Calculated properties

cubic lithium barium osmium oxide (LiBa2OsO6) (Fm-3m, No. 225) was studied in r2SCAN+U, where its volume of the unit cell (40 atoms) equals 532.0 Å³.

CsInMo2O8 (P-3m1) was studied in r2SCAN, where its volume of the unit cell equals 242.9 Å³, its number of formula units Z equals 1 and its volume per atom equals 20.25 Å³.

rhombohedral cesium bismuth indium bromide (CsBiIn2Br6) (R3, No. 146) was studied in r2SCAN+rVV10, where its volume of the unit cell (hexagonal axes) equals 1194 Å³, its number of formula units Z equals 3 and its volume per atom equals 39.81 Å³.

rhombohedral silver iridium sulfide (AgIrS2) (R-3m, No. 166) was studied in PBEsol, where its volume of the unit cell (hexagonal axes, Z = 3) equals 202.2 Å³ and its volume per atom equals 16.85 Å³.